First-principles data

Calculations on the Sr-Al-Sn compound Sr2Al3Sn (R-3m, #166) with r2SCAN yield a CIELAB lightness L* of 81, an a* of 2, a b* (CIELAB color) of 4 and a metric chroma C*_ab of 5.
Calculations on B2 ScAl (Pm-3m) with RPBE yield a ΔH_f of -0.43 eV/atom.
Calculations on NaAg2ScBr6 (sodium silver scandium bromide) (R3, #146) with r2SCAN+rVV10 shifted to the HSE06 gap yield a long-wavelength refractive index of 1.98, an optical dielectric constant of 3.92, a n at 589 nm of 2.05, a static electronic birefringence of 0.009, a birefringence at 589 nm of 0.009 and a V_d of 19.
With HSE06, we obtain for Cl on S's site in SrLa2S2F4 (I4/mmm) (remark: further charges may be stable) an ε(0/+1) − E_v of 2.70 eV and an E_c − ε(0/+1) of 0.04 eV.
Calculations on electrons in the conduction band of LiSrBS3 (Pnma, #62) with r2SCAN + spin-orbit coupling yield a peak thermoelectric power factor per relaxation time at 300 K of 4.7 ×10¹⁰ W/(m K² s), a peak thermoelectric power factor per relaxation time at 600 K of 14 ×10¹⁰ W/(m K² s) and a peak thermoelectric power factor per relaxation time at 900 K of 21 ×10¹⁰ W/(m K² s).
With r2SCAN+U, we obtain for a (100) slab of Rb8Fe2O7 (rubidium iron oxide) (P21/c, #14) (outermost layer O, subsurface Rb) a Fe magnetic moment (topmost sites, within atomic spheres) of 3.62 Bohr magnetons.
With r2SCAN, we obtain for Nb5Ni2 (I4/mmm) (on the lattice of Nb5Pd2) a theoretical electronic band gap of 0.00 eV.
Calculations on the 119Sn Mössbauer effect in Y-Pd-In-Sn compound Y2Pd4InSn3 (P-4m2, #115) with r2SCAN yield a mean isomer shift δ with respect to CaSnO3 or SnO2 of 1.63 mm/s.